DFT results

| compound | space group | method | result |
|---|---|---|---|
| K1 Lu1 S2 | #166 | r2SCAN | cell volume V (hexagonal axes, Z = 3) 296.9 Å³ |
| Hf3 N4 | #220 | MACE-MPA-0 (machine-learned potential) | cell volume V 434.5 Å³; number of formula units Z 4; volume per atom 15.52 Å³ |
| TiNb3Co7Pt | R3m | PBEsol | cell volume V (hexagonal axes, Z = 3) 454.0 Å³; volume per atom 12.61 Å³ |
| Ge1 O2 | #139 | PBEsol | cell volume V 511.5 Å³; number of formula units Z 8; volume per atom 21.31 Å³ |
| Ta2MoS6 | Cm | r2SCAN+rVV10 | cell volume V (18 atoms) 340.9 Å³ |
| CsCl-type TaW | - | PBE | cell volume V (Z = 1) 34.08 Å³; volume per atom 17.04 Å³ |
| Ag1 Al3 | #123 | PBEsol | cell volume V (Z = 1) 65.17 Å³ |
| cubic CsK2Sb | - | TM | cell volume V (16 atoms) 623.3 Å³; volume per atom 38.96 Å³ |
| KBi2CuTe4 | P2/m | r2SCAN | cell volume V (Z = 2) 542.9 Å³; volume per atom 33.93 Å³ |
| Ag1 La1 Mg1 Y1 | #99 | PBEsol | cell volume V 104.8 Å³; number of formula units Z 1 |
| Si1 Zr1 | #65 | PBEsol | cell volume V 70.16 Å³; number of formula units Z 2 |
| S1 Sc1 Se1 Y1 | #6 | BEEF-vdW | cell volume V (8 atoms) 169.7 Å³ |
| GaAs | P63/mmc | PET-OMAD-S (machine-learned potential) | cell volume V (Z = 2) 75.93 Å³ |
| Ag2 Ga1 S4 Sr1 | #121 | vdW-DF3-opt2 | cell volume V (Z = 2) 342.8 Å³ |
| half-Heusler LiZnP | - | LDA | cell volume V 177.4 Å³; number of atoms in the cell 12 |
| Ga1 Ge2 Ni3 | #191 | r2SCAN | cell volume V 82.98 Å³; number of atoms in the cell 6 |
| N1 Na1 Sr1 | #12 | r2SCAN+rVV10 | cell volume V 343.8 Å³; number of formula units Z 4 |
| Li7 Na1 O4 | #215 | PBE | cell volume V (12 atoms) 109.4 Å³ |
| HfSnO4 | Cmmm | rev-vdW-DF2 | cell volume V (12 atoms) 151.1 Å³; volume per atom 12.59 Å³ |
| Mn1 Ta2 V1 | #10 | LDA | cell volume V 57.28 Å³; number of formula units Z 1 |
| MgGa2SiAs4 | Ama2 | r2SCAN | cell volume V (Z = 4) 741.6 Å³ |
| O4 Pb1 V1 | #58 | r2SCAN+U | cell volume V (24 atoms) 382.1 Å³; volume per atom 15.92 Å³ |
| Cd1 P2 Sn1 | #160 | MACE-MPA-0 (machine-learned potential) | cell volume V (hexagonal axes) 318.0 Å³; number of formula units Z 3 |
| LBO (LiB3O5) | Pna21 | MACE-MPA-0 (a learned potential that was trained on PBE), at its own relaxed structure and not DFT's | cell volume V (Z = 4) 333.7 Å³ |